CsCl-type SrTe (Pm-3m) by r2SCAN+rVV10 -> electron density-of-states effective mass 0.79 m_e, effective conduction band density of states (300 K) 1.8e+19 cm⁻³, energy separation between the two lowest conduction bands 2.51 eV, hole mass 0.30 m_e, hole density-of-states effective mass 0.81 m_e, NV (300 K) 1.8e+19 cm⁻³
SnS2 (Fd-3m, No. 227) by GW (G0W0 from r2SCAN) -> computed band gap 2.31 eV [expt.: SnS2 (P-3m1): band gap 2.2 eV (n-type)]
VRu2Rh5 (Fmm2, No. 42) by DFT-r2SCAN -> dNN(V–Ru) 2.59 Å, dNN(Ru–Rh) 2.64 Å, nearest-neighbour Rh–Rh distance 2.66 Å
VAs2 (C2/m, No. 12), holes by HSE06 with spin–orbit coupling -> Seebeck coefficient at 900 K and a carrier concentration of 1e+18 cm⁻³ -29 μV/K, Seebeck coefficient at 900 K and a carrier concentration of 1e+19 cm⁻³ -28 μV/K, Seebeck coefficient at 900 K and a carrier concentration of 1e+20 cm⁻³ -18 μV/K, Seebeck coefficient at 900 K and a carrier concentration of 1e+21 cm⁻³ 68 μV/K
GaxB1−xN (x = 0.923) (F-43m, No. 216), disordered solid solution by DFT-r2SCAN -> mixing enthalpy 67.6 meV/atom, symmetric Margules parameter W 1.904 eV per shared site, density ρ 6.05 g/cm³, excess volume relative to Vegard's law 0.1 %
Cu2MgTiS4 (I-42m, No. 121) by DFT-r2SCAN -> unsigned quadrupole coupling constant (QCC) of Mg 2.34 MHz, highest Mg NQR frequency 0.703 MHz, principal component of the electric field gradient at the titanium site -0.183 ×10²¹ V/m², Ti-site field-gradient asymmetry parameter 0.00, unsigned quadrupole coupling constant (QCC) of Ti 1.09 MHz, highest Ti NQR frequency 0.234 MHz
RuGa3 (P42/mnm), Sn on Ga's site, site 8j at 0.35 0.35 0.27, in the growth that favours it most by r2SCAN with HSE06 band edges -> defect formation energy ΔHD,q (q = +1, EF = EV) -0.08 eV, defect formation energy ΔHD,q (q = 0, EF = EV) 0.62 eV, defect formation energy ΔHD,q (q = -1, EF = EV) 1.19 eV
HfMn4Al8 (I4/mmm, No. 139) by DFT-r2SCAN -> real relative permittivity (n² − k²) at 633 nm -1.1, imaginary part of the dielectric constant at a wavelength of 633 nm 16
CaIr2Ge2 (I4/mmm, No. 139) by DFT-r2SCAN -> Ca-3d N(EF) per eV per Ca atom 0.18, Ir-5d N(EF) per eV per Ir atom 0.25, Ge-4s N(EF) per eV per Ge atom 0.033, Ge-4p N(EF) per eV per Ge atom 0.16
Ru2FeSi (Fm-3m) by DFT-r2SCAN -> maximum local magnetic moment 3.21 μ_B, magnetisation μ0M 0.94 T, absolute DOS spin polarization at EF 80 %, ferromagnetic stabilization energy relative to the lowest competing magnetic order 107 meV per magnetic atom [expt.: ordered moment 3.7 μB (Heusler, L21/B2, for Fe, 4.2 K)]
SrLaAl3O7 (Cmm2, No. 35), conduction-band electrons by r2SCAN with spin–orbit coupling -> Seebeck coefficient at 600 K and a carrier concentration of 1e+18 cm⁻³ -493 μV/K, Seebeck coefficient at 600 K and a carrier concentration of 1e+19 cm⁻³ -298 μV/K, Seebeck coefficient at 600 K and a carrier concentration of 1e+20 cm⁻³ -122 μV/K, Seebeck coefficient at 600 K and a carrier concentration of 1e+21 cm⁻³ 1 μV/K
PdRhSe3 (R-3, No. 148) by DFT-r2SCAN -> intraband plasma frequency 2.70 eV, r.m.s. Fermi speed 2.95 ×10⁵ m/s, product of resistivity and mean free path 21.6 ×10⁻¹⁶ Ω m², lowest free-carrier plasma energy 2.67 eV, ħω_p (max) 2.76 eV, product of resistivity and electron mean free path along the most favourable axis 21.3 ×10⁻¹⁶ Ω m²
TiRhIr (P63/mmc, No. 194) by DFT-r2SCAN -> intraband plasma frequency 4.19 eV, r.m.s. Fermi speed 4.58 ×10⁵ m/s, product of resistivity and mean free path 14.5 ×10⁻¹⁶ Ω m², lowest free-carrier plasma energy 3.53 eV, ħω_p (max) 5.27 eV, product of resistivity and electron mean free path along the most favourable axis 10.2 ×10⁻¹⁶ Ω m²
Hf3Ru2Zn (P4/mmm) by DFT-r2SCAN -> unsigned quadrupole coupling constant (QCC) of Zn 8.87 MHz, highest Zn NQR frequency 2.66 MHz
W(110) on NaF(110) (rock salt structure) by r2SCAN+rVV10 with HSE06 band edges -> n-type SBH 2.70 eV
Ge6S3Se2Te (C2/m, No. 12) by PET-MAD-S 1.6 (machine-learned potential) -> lowest zone-center optical phonon frequency (negative if imaginary) -112.3 cm⁻¹
Ba2SrAu2Al2O5 (I212121, No. 24) by G0W0 from r2SCAN (with r2SCAN's spin-orbit coupling added) -> smallest direct bandgap in single-shot GW (G₀W₀) with spin–orbit effects 3.16 eV, smallest vertical gap minus band gap by single-shot GW including spin-orbit effects 0.10 eV
La2Ni2SbP (P-6m2) by DFT-r2SCAN -> unsigned quadrupole coupling constant (QCC) of Sb 13.9 MHz, highest Sb NQR frequency 4.18 MHz, principal component of the electric field gradient at the phosphorus site -3.64 ×10²¹ V/m², P-site field-gradient asymmetry parameter 0.00
C7H10OS4Si (P-1, No. 2) by r2SCAN+rVV10 -> 2p orbital population per O atom (occupied states) 4.5, centre of gravity of the occupied O 2p states with respect to the top of the valence band -4.24 eV, 3p orbital population per S atom (occupied states) 3.9, centre of gravity of the occupied S 3p states with respect to the top of the valence band -3.24 eV
ordered PtSi0.25Ge0.75 (Pm, No. 6), (100) plane strained biaxially by +2% by DFT (LDA) -> density of electronic states g(E) within roughly 0.2 eV on either side of the Fermi level 0.305 states/eV per atom
(0 0 1) YbPtGe surface (Pnma, No. 62), 7.4 Å thick by DFT-PBEsol -> density of electronic states g(E) within roughly 0.2 eV on either side of the Fermi level 2.115 states/eV per atom
Cr3CoP4 (Pm, No. 6) by DFT-r2SCAN -> dNN(Cr–P) 2.31 Å, dNN(Co–P) 2.32 Å
LuAuSi (P63mc) by DFT-HSE06 -> K0 111 GPa
Y2Mg3Pd2 (C2/m) by DFT-r2SCAN -> C11 106 GPa, C12 57.3 GPa, C13 42.1 GPa, C22 95.4 GPa, C23 55.9 GPa, C33 103 GPa
ordered InSb0.5As0.5 (P-4m2, No. 115), [110] axis strained uniaxially by +0.5% by DFT-PBEsol -> total energy per atom referenced to zero strain 0.060 meV/atom, uniaxial stress σ (positive in tension) 0.158 GPa
AgBSe2 (C2/c) by HSE06 with spin–orbit coupling -> electrical conductivity per relaxation time σ/τ of the undoped material in its most conductive direction at 900 K 0.00011 ×10¹⁸ per Ω m s, second-largest eigenvalue of the σ/τ tensor at zero doping and 900 K 8.5e-05 ×10¹⁸ per Ω m s, undoped σ/τ along the least conducting axis at 900 K 4.6e-05 ×10¹⁸ per Ω m s
NaYP2O7 (P21) by DFT-r2SCAN -> V/N 13.9 Å^3/atom
amorphous Al0.8Ge0.2O1.16N0.29 on GaN by dielectric-dependent PBE0 (remark: a learned potential made the glass) -> computed dielectric film band gap (Eg) 5.600 eV
ramsdellite TiO2 (Pnma, No. 62) by DFT-HSE06 -> magnetic moment per atom 0.00 μ_B/atom
C16H26B2N2O8 (P1) by r2SCAN+rVV10 -> shear modulus 8.0 GPa, tensile modulus 20.7 GPa, Poisson's ratio ν 0.29, density ρ 1.47 g/cm³, B 14.1 GPa, A^U 4.5
orthorhombic As2O5, oxygen vacancy, Wyckoff site 4a, x = 0.1, y = 0.32, z = 0.54 by r2SCAN with HSE06 band edges -> (-1/-2) thermodynamic transition level above the valence band edge 3.53 eV, (-1/-2) thermodynamic transition level below the conduction band edge 0.24 eV
amorphous ZrO2, interstitial C, mean over sites by DFT-HSE06 (remark: this method failed its lab check; a learned potential made the glass; often metastable) -> (+1/0) thermodynamic transition level above the valence band edge 3.50 eV, (+1/0) thermodynamic transition level below the conduction band edge 1.71 eV, (0/-1) thermodynamic transition level above the valence band edge 3.81 eV, (0/-1) thermodynamic transition level below the conduction band edge 1.40 eV, (+1/-1) thermodynamic transition level above the valence band edge 3.66 eV, (+1/-1) thermodynamic transition level below the conduction band edge 1.55 eV